[optB88-vdW] Pb2CdSnTe4 (P4mm, No. 99): cell volume V (Z = 1) = 274.3 Å³
[DFT-r2SCAN] CoNiPt2 (P4/mmm, No. 123): cell volume V = 53.24 Å³, number of atoms in the cell = 4
[DFT-PBEsol] Mn2CuSSe2 (P3m1): cell volume V = 98.83 Å³, number of formula units Z = 1
[MACE-MPA-0 (machine-learned potential)] TaCoCu4 (F-43m, No. 216): cell volume V (Z = 4) = 295.1 Å³
[DFT-r2SCAN] α-Na2MgPb: cell volume V = 227.6 Å³, number of atoms in the cell = 8, volume per atom = 28.45 Å³
[HSE06+D3] SbCl5 (P63/mmc, No. 194): cell volume V (12 atoms) = 396.7 Å³
[DFT-r2SCAN] ordered Hf0.5Zr0.5O2 (I41/a, No. 88): cell volume V = 268.8 Å³, number of atoms in the cell = 24
[MACE-MPA-0 (machine-learned potential)] Ag2AuTlTiO4 (P-42m): cell volume V = 192.8 Å³, number of formula units Z = 1
[OFR2] ZrAuAl2 (P4/mmm, No. 123): cell volume V = 68.47 Å³, number of atoms in the cell = 4, volume per atom = 17.12 Å³
[DFT-r2SCAN] SbSc3S4Te2 (Cm, No. 8): cell volume V = 663.0 Å³, number of atoms in the cell = 20
[DFT-PBEsol] La2Dy2Ge2O (I4/mmm, No. 139): cell volume V = 331.7 Å³, number of formula units Z = 2
[DFT-HSE06] InAl5 (P4/mmm, No. 123): cell volume V = 108.4 Å³, number of formula units Z = 1, volume per atom = 18.06 Å³
[DFT-HSE06] Au3In (I4/mmm): cell volume V = 147.2 Å³, number of formula units Z = 2, volume per atom = 18.39 Å³
[MS0] Ge2Si (P3m1): cell volume V (Z = 2) = 129.7 Å³
[r2SCAN+U] PbFeO4 (P2/c, No. 13): cell volume V (Z = 2) = 138.5 Å³
[PET-OMat-S (machine-learned potential)] LiCrSSe (Cm, No. 8): cell volume V = 137.4 Å³, number of formula units Z = 2